Simulation summary

compound & space group & case & method & average volume per atom [Å³/atom] \\
\hline
hexachlorobenzene (C₆Cl₆) & - & (100) in-plane biaxial strain of +1% & r2SCAN+D3(BJ) & 18.5 \\
Zn2PN3 & Cmc21 & - & r2SCAN & 10.5 \\
ReAg₃Br₆Cl₂ & C2/m & - & r2SCAN+rVV10 & 26.4 \\
PdTiZr & P4/mmm & - & r2SCAN+SOC & 18.0 \\
NiCaSrBa₂ & P4/mmm & - & r2SCAN & 44.6 \\
PaYSr₂P₄ & P2/m & - & r2SCAN+rVV10 & 25.6 \\
SnBiCsBr₆ & P312 & - & r2SCAN+rVV10 & 41.5 \\
Y2Pt4PbGe & P-3m1 & 1 + 1 superlattice & r2SCAN & 19.9 \\
Fe₂Co₃Ba₃O₁₂ & Ia3̄d & - & r2SCAN+U & 13.7 \\
La2Cu2S5 & P42/m & - & r2SCAN & 22.2 \\
Pd₃TaTi₄ & P4/mmm & - & r2SCAN & 16.0 \\
W₄V & R3̄m & - & r2SCAN & 15.4 \\